Simulation summary

cubic Ba2FeSnO6 (Fm-3m, No. 225) by r²SCAN+U -> Sn 5p orbital occupancy per atom 0.9, occupied Sn 5p band centre relative to EF -4.12 eV, O 2p orbital occupancy per atom 5.2, occupied O 2p band centre relative to EF -2.03 eV
monoclinic SrZn(SeO3)2 (P21/c, No. 14) by r2SCAN meta-GGA -> Zn 3d orbital occupancy per atom 9.9, centre of gravity of the occupied Zn 3d states with respect to the top of the valence band -4.10 eV, Se 4p orbital occupancy per atom 2.1, centre of gravity of the occupied Se 4p states with respect to the top of the valence band -4.51 eV, O 2p orbital occupancy per atom 5.0, centre of gravity of the occupied O 2p states with respect to the top of the valence band -2.39 eV
orthorhombic Y6Zn2Sb (Immm, No. 71) by r2SCAN meta-GGA -> Y 4d orbital occupancy per atom 2.2, occupied Y 4d band centre relative to EF -1.36 eV, Zn 3d orbital occupancy per atom 9.9, occupied Zn 3d band centre relative to EF -7.18 eV, Sb 5s orbital occupancy per atom 1.6, occupied Sb 5s band centre relative to EF -9.96 eV
monoclinic Ti8AlSn2 (C2/m, No. 12) by r2SCAN meta-GGA -> Ti 3d orbital occupancy per atom 2.9, occupied Ti 3d band centre relative to EF -1.33 eV, Al 3p orbital occupancy per atom 2.7, occupied Al 3p band centre relative to EF -2.49 eV, Sn 5s orbital occupancy per atom 1.4, occupied Sn 5s band centre relative to EF -8.19 eV
orthorhombic ZnBeS2 (Pna21, No. 33) by r2SCAN meta-GGA -> Zn 3d orbital occupancy per atom 10, centre of gravity of the occupied Zn 3d states with respect to the top of the valence band -6.08 eV, S 3p orbital occupancy per atom 4.9, centre of gravity of the occupied S 3p states with respect to the top of the valence band -2.65 eV
monoclinic ZrMo2Mn9 (Cm, No. 8) by r2SCAN meta-GGA -> Zr 4d orbital occupancy per atom 3.3, occupied Zr 4d band centre relative to EF -2.05 eV, Mo 4d orbital occupancy per atom 5.4, occupied Mo 4d band centre relative to EF -2.11 eV, Mn 3d orbital occupancy per atom 5.7, occupied Mn 3d band centre relative to EF -2.82 eV
orthorhombic Pd6Cu5Al (Cmmm, No. 65) by r2SCAN meta-GGA -> Pd 4d orbital occupancy per atom 9.5, occupied Pd 4d band centre relative to EF -2.96 eV, Cu 3d orbital occupancy per atom 9.8, occupied Cu 3d band centre relative to EF -2.16 eV, Al 3p orbital occupancy per atom 2.1, occupied Al 3p band centre relative to EF -4.15 eV
triclinic K2LiV5O14·5H2O (P-1, No. 2) by r2SCAN meta-GGA -> K 3p orbital occupancy per atom 6.0, centre of gravity of the occupied K 3p states with respect to the top of the valence band -10.81 eV, V 3d orbital occupancy per atom 2.9, centre of gravity of the occupied V 3d states with respect to the top of the valence band -3.12 eV, O 2p orbital occupancy per atom 4.8, centre of gravity of the occupied O 2p states with respect to the top of the valence band -2.33 eV
Pd3Au2Zn (Cmmm) by r2SCAN meta-GGA -> Pd 4d orbital occupancy per atom 9.5, occupied Pd 4d band centre relative to EF -2.37 eV, Au 5d orbital occupancy per atom 9.7, occupied Au 5d band centre relative to EF -3.93 eV, Zn 3d orbital occupancy per atom 10, occupied Zn 3d band centre relative to EF -7.03 eV
tetragonal Ta5Nb4Ir (P4/mmm, No. 123) by r2SCAN meta-GGA -> Ta 5d orbital occupancy per atom 3.9, occupied Ta 5d band centre relative to EF -1.96 eV, Nb 4d orbital occupancy per atom 4.3, occupied Nb 4d band centre relative to EF -1.76 eV, Ir 5d orbital occupancy per atom 7.9, occupied Ir 5d band centre relative to EF -3.71 eV
orthorhombic K2TlGeBr5 (Cmc21, No. 36) by r²SCAN+rVV10 -> K 3p orbital occupancy per atom 6.0, centre of gravity of the occupied K 3p states with respect to the top of the valence band -13.59 eV, Tl 6s orbital occupancy per atom 1.9, centre of gravity of the occupied Tl 6s states with respect to the top of the valence band -4.52 eV, Tl 6p orbital occupancy per atom 0.9, Ge 4s orbital occupancy per atom 1.9
orthorhombic Y3Mg2Rh3Zn (Amm2, No. 38) by r2SCAN meta-GGA -> Y 4d orbital occupancy per atom 2.1, occupied Y 4d band centre relative to EF -2.35 eV, Rh 4d orbital occupancy per atom 8.7, occupied Rh 4d band centre relative to EF -2.38 eV, Zn 3d orbital occupancy per atom 10, occupied Zn 3d band centre relative to EF -7.24 eV
monoclinic CoTiF6 (C2/m, No. 12) by r²SCAN+U -> Co 3d orbital occupancy per atom 7.1, centre of gravity of the occupied Co 3d states with respect to the top of the valence band -2.09 eV, Ti 3d orbital occupancy per atom 1.7, centre of gravity of the occupied Ti 3d states with respect to the top of the valence band -5.03 eV, F 2p orbital occupancy per atom 5.6, centre of gravity of the occupied F 2p states with respect to the top of the valence band -3.94 eV
tetragonal AgAu2GaTe4 (I-42m, No. 121) by r²SCAN+rVV10 -> Ga 4p orbital occupancy per atom 1.9, Te 5s orbital occupancy per atom 1.8, occupied Te 5s band centre relative to EF -11.54 eV, Te 5p orbital occupancy per atom 4.4, occupied Te 5p band centre relative to EF -3.00 eV
triclinic CuVO3F (P-1, No. 2) by r²SCAN+U -> F 2p orbital occupancy per atom 5.7, centre of gravity of the occupied F 2p states with respect to the top of the valence band -3.21 eV
monoclinic C6H19N4O7P (P21, No. 4) by r²SCAN+rVV10 -> O 2p orbital occupancy per atom 4.9, centre of gravity of the occupied O 2p states with respect to the top of the valence band -2.85 eV, N 2p orbital occupancy per atom 4.0, centre of gravity of the occupied N 2p states with respect to the top of the valence band -5.23 eV
orthorhombic Rb2BaCdAs2 (Pmc21, No. 26) by r²SCAN+rVV10 -> Rb 4p orbital occupancy per atom 6.0, centre of gravity of the occupied Rb 4p states with respect to the top of the valence band -12.28 eV, Ba 5p orbital occupancy per atom 6.0, centre of gravity of the occupied Ba 5p states with respect to the top of the valence band -13.01 eV, Cd 4d orbital occupancy per atom 10, centre of gravity of the occupied Cd 4d states with respect to the top of the valence band -8.39 eV
monoclinic AgSb (C2/m, No. 12) by r2SCAN meta-GGA -> Ag 4d orbital occupancy per atom 9.8, occupied Ag 4d band centre relative to EF -5.05 eV, Sb 5s orbital occupancy per atom 1.8, occupied Sb 5s band centre relative to EF -9.45 eV, Sb 5p orbital occupancy per atom 3.5, occupied Sb 5p band centre relative to EF -3.32 eV
orthorhombic Li2CdSnS4 (Pmn21, No. 31) by r2SCAN meta-GGA -> Cd 4d orbital occupancy per atom 10, centre of gravity of the occupied Cd 4d states with respect to the top of the valence band -7.23 eV, Sn 5s orbital occupancy per atom 1.1, centre of gravity of the occupied Sn 5s states with respect to the top of the valence band -7.78 eV, Sn 5p orbital occupancy per atom 2.0, S 3p orbital occupancy per atom 5.0
monoclinic LaAg3Sn2 (C2/m, No. 12) by r2SCAN meta-GGA -> La 5d orbital occupancy per atom 2.2, occupied La 5d band centre relative to EF -2.34 eV, La 4f orbital occupancy per atom 0.2, occupied La 4f band centre relative to EF -1.65 eV, Ag 4d orbital occupancy per atom 9.8, occupied Ag 4d band centre relative to EF -5.01 eV
orthorhombic Sr2Pd5Sb3 (Ibam, No. 72) by r2SCAN meta-GGA -> Pd 4d orbital occupancy per atom 9.5, occupied Pd 4d band centre relative to EF -2.97 eV, Sb 5s orbital occupancy per atom 1.6, occupied Sb 5s band centre relative to EF -9.88 eV, Sb 5p orbital occupancy per atom 3.7, occupied Sb 5p band centre relative to EF -3.39 eV
tetragonal BaRhAl6 (P4/mmm, No. 123) by r2SCAN meta-GGA -> Ba 5p orbital occupancy per atom 5.9, occupied Ba 5p band centre relative to EF -13.14 eV, Rh 4d orbital occupancy per atom 8.6, occupied Rh 4d band centre relative to EF -2.73 eV, Al 3p orbital occupancy per atom 2.2, occupied Al 3p band centre relative to EF -2.86 eV
tetragonal AgZn2MnSe4 (I-42m, No. 121) by r2SCAN meta-GGA -> Ag 4d orbital occupancy per atom 9.8, occupied Ag 4d band centre relative to EF -3.52 eV, Zn 3d orbital occupancy per atom 10, occupied Zn 3d band centre relative to EF -6.69 eV, Mn 3d orbital occupancy per atom 5.3, occupied Mn 3d band centre relative to EF -2.95 eV
orthorhombic zinc dicyanamide (Pnma, No. 62) by r²SCAN+rVV10 -> Zn 3d orbital occupancy per atom 9.9, centre of gravity of the occupied Zn 3d states with respect to the top of the valence band -4.62 eV, C 2p orbital occupancy per atom 2.1, centre of gravity of the occupied C 2p states with respect to the top of the valence band -4.53 eV, N 2p orbital occupancy per atom 3.9, centre of gravity of the occupied N 2p states with respect to the top of the valence band -3.51 eV
hexagonal Ho5Ir3 (P63/mcm, No. 193) by r2SCAN meta-GGA -> Ho 5d orbital occupancy per atom 2.0, occupied Ho 5d band centre relative to EF -2.60 eV, Ir 5d orbital occupancy per atom 8.1, occupied Ir 5d band centre relative to EF -2.71 eV
rhombohedral Rb2TlScF6 (R-3, No. 148) by r2SCAN meta-GGA -> Sc 3d orbital occupancy per atom 1.1, centre of gravity of the occupied Sc 3d states with respect to the top of the valence band -3.11 eV, F 2p orbital occupancy per atom 5.7, centre of gravity of the occupied F 2p states with respect to the top of the valence band -2.48 eV
Fr2AgSbBr6 (Fm-3m) by r²SCAN+rVV10 -> Ag 4d orbital occupancy per atom 9.9, centre of gravity of the occupied Ag 4d states with respect to the top of the valence band -3.26 eV, Sb 5s orbital occupancy per atom 2.0, centre of gravity of the occupied Sb 5s states with respect to the top of the valence band -8.40 eV, Sb 5p orbital occupancy per atom 2.2, Br 4p orbital occupancy per atom 5.5
Ba3Pt4In2 (C2/m) by r2SCAN meta-GGA -> Ba 5p orbital occupancy per atom 5.9, occupied Ba 5p band centre relative to EF -13.60 eV, Pt 5d orbital occupancy per atom 9.3, occupied Pt 5d band centre relative to EF -2.79 eV, In 5s orbital occupancy per atom 1.5, occupied In 5s band centre relative to EF -5.51 eV
tetragonal La2Zn4InSi3 (P-4m2, No. 115) by r2SCAN meta-GGA -> La 5d orbital occupancy per atom 2.4, occupied La 5d band centre relative to EF -3.24 eV, La 4f orbital occupancy per atom 0.2, occupied La 4f band centre relative to EF -1.81 eV, Zn 3d orbital occupancy per atom 9.9, occupied Zn 3d band centre relative to EF -8.27 eV
AgPdO(PO4) (P-1) by r2SCAN meta-GGA -> O 2p orbital occupancy per atom 4.9, centre of gravity of the occupied O 2p states with respect to the top of the valence band -4.16 eV
Ti2Co2Sn (Cmmm) by r2SCAN meta-GGA -> Ti 3d orbital occupancy per atom 2.9, occupied Ti 3d band centre relative to EF -2.06 eV, Co 3d orbital occupancy per atom 7.9, occupied Co 3d band centre relative to EF -2.17 eV, Sn 5s orbital occupancy per atom 1.5, occupied Sn 5s band centre relative to EF -7.90 eV
HfZrRuIr (F-43m) by r2SCAN meta-GGA -> Ir 5d orbital occupancy per atom 7.9, occupied Ir 5d band centre relative to EF -3.90 eV